Simulation summary

With SevenNet-0+D3(BJ) (machine-learned potential), we obtain for ScCu3Ga2O6 (C2/m, No. 12) a conventional cell volume (Z = 2) of 280.0 Å³.
Calculations on In4C (P-1, No. 2) with r²SCAN yield a conventional cell volume (80 atoms) of 1951 Å³.
With GGA-PBEsol, we obtain for LuIrSi3 (I4mm, No. 107) a conventional cell volume (10 atoms) of 164.4 Å³.
Calculations on monoclinic copper(II) fluoride with BEEF-vdW yield a conventional cell volume of 77.28 Å³, a number of atoms in the cell of 6 and a volume per atom of 12.88 Å³.
With r²SCAN, we obtain for BaIr2As2 (I4/mmm, No. 139) a conventional cell volume (Z = 2) of 215.0 Å³.
With GGA-PBEsol, we obtain for Au2CuZrTe4 (Fmm2, No. 42) a conventional cell volume of 943.8 Å³, a number of formula units Z of 4 and a volume per atom of 29.49 Å³.
Calculations on NiPtGa (C2/m, No. 12) with r²SCAN yield a conventional cell volume of 159.0 Å³ and a number of atoms in the cell of 12.
Calculations on Pb4SnS4Se (R3m) with HSE06 yield a conventional cell volume (hexagonal axes, 30 atoms) of 801.4 Å³.
Calculations on SrNiSn2 (Cmcm) with r²SCAN yield a conventional cell volume (16 atoms) of 389.6 Å³.
With PET-OMat-S (machine-learned potential), we obtain for Hf2ZrCrN4 (Pmmm, No. 47) a conventional cell volume (Z = 1) of 89.62 Å³.
With MACE-MPA-0 (machine-learned potential), we obtain for Cu6In2BiSb (P-6m2) a conventional cell volume (Z = 1) of 185.3 Å³ and a volume per atom of 18.53 Å³.
Calculations on RuCu3Al3 (R3m, No. 160) with r²SCAN yield a conventional cell volume (hexagonal axes) of 280.7 Å³ and a number of atoms in the cell of 21.
With r²SCAN, we obtain for half-Heusler MnPtSn a conventional cell volume of 239.0 Å³ and a number of formula units Z of 4.
Calculations on Co4PdNi (Cm) with MACE-MPA-0 (machine-learned potential) yield a conventional cell volume of 141.9 Å³ and a number of atoms in the cell of 12.
With PET-OMat-S (machine-learned potential), we obtain for SnGe7 (R3, No. 146) a conventional cell volume (hexagonal axes) of 551.2 Å³, a number of formula units Z of 3 and a volume per atom of 22.97 Å³.
Calculations on AgScTe2 (P3m1, No. 156) with r2SCAN+rVV10 yield a conventional cell volume of 115.0 Å³ and a number of formula units Z of 1.
With PW91, we obtain for CuIr3 (Pm-3m, No. 221) a conventional cell volume of 56.18 Å³ and a number of formula units Z of 1.
With GGA-PBEsol, we obtain for VTaNbC3 (P3m1, No. 156) a conventional cell volume of 61.64 Å³ and a number of formula units Z of 1.
With r²SCAN, we obtain for Ba2LuO3Cl (P4/nmm, No. 129) a conventional cell volume of 278.2 Å³ and a number of formula units Z of 2.
Calculations on ordered Ba0.25Ca0.75S (Cmmm, No. 65) with TPSS yield a conventional cell volume (16 atoms) of 411.0 Å³.
With PET-MAD-S 1.6 (machine-learned potential), we obtain for ordered Ge2.5Sn0.5N4 (Pm, No. 6) a conventional cell volume (14 atoms) of 182.2 Å³.
Calculations on TaSiP (P4/nmm, No. 129) with r2SCAN+SOC yield a conventional cell volume of 90.43 Å³ and a number of formula units Z of 2.
With r²SCAN, we obtain for PbHf7Zr8O32 (I-42m, No. 121) a conventional cell volume (Z = 2) of 1087 Å³.
Calculations on IrCu2Al3 (Cmmm) with optB86b-vdW yield a conventional cell volume of 159.5 Å³, a number of formula units Z of 2 and a volume per atom of 13.29 Å³.